CdMgS2Se2Zn2 (C2), -1.5% (001) biaxial strain by DFT-PBEsol -> volume 22.6 Å³/atom
Cl8K2NpPb (P2/m) by r2SCAN+rVV10 -> volume 28.1 Å³/atom
La2NiOsO6 (R-3) by DFT-r2SCAN -> volume 12.3 Å³/atom
CaN6Y3Zr2 (C2/m) by DFT-r2SCAN -> volume 13.6 Å³/atom